Simulation summary

glassy Zr0.75Mo0.25; DFT-r2SCAN (remark: a learned potential made the glass; this method failed its lab check); thermal conductivity (electron + phonon) at 100 K 2.31 W/m-K; thermal conductivity (electron + phonon) at 150 K 3.28 W/m-K; thermal conductivity (electron + phonon) at 200 K 4.21 W/m-K; thermal conductivity (electron + phonon) at 250 K 5.12 W/m-K; thermal conductivity (electron + phonon) at 400 K 7.87 W/m-K; thermal conductivity (electron + phonon) at 500 K 9.72 W/m-K